DFT results

- Rb2WClF6 (space group P1): r2SCAN+U J_s 0.052 T
- γ-TiCu (space group P4/nmm): HISS lowest optical phonon frequency at Γ (imaginary shown as negative) 190.3 cm-1
- Ti4Ir5Ga (space group P4/mmm): DFT (r2SCAN) Fermi-level DOS projected onto Ti 3d orbitals (per eV per Ti atom) 1.16, Fermi-level DOS projected onto Ir 5d orbitals (per eV per Ir atom) 0.34, Fermi-level DOS projected onto Ga 4s orbitals (per eV per Ga atom) 0.035, Fermi-level DOS projected onto Ga 4p orbitals (per eV per Ga atom) 0.075
- MgHg3S2Se2 (space group R-3m): PET-OMAD-S (machine-learned potential) lowest optical phonon frequency at Γ (imaginary shown as negative) -54.60 cm-1
- AgNiCoO4 (space group P2/m): DFT (r2SCAN) bulk modulus K 106 GPa
- TiSi2 (titanium disilicide) (space group P3_212), point defect Nb_Ti, on 1 of 9 sublattice sites: hybrid DFT (HSE06) average DOS within approximately ±0.4 eV of the Fermi level 0.296 states/eV per atom
- HfTiNi2Cu2Ga2 (space group P-4m2): DFT (r2SCAN) EFG V_zz (Cu) -0.59 ×10²¹ V/m², asymmetry parameter η of the Cu EFG tensor 0.77, modulus of the copper nuclear quadrupole coupling e²Qq/h 3.16 MHz, highest NQR transition frequency for Cu 1.73 MHz
- ZnSnBi2 (space group I-42d): MS-PBEl average DOS within approximately ±0.2 eV of the Fermi level 0.105 states/eV per atom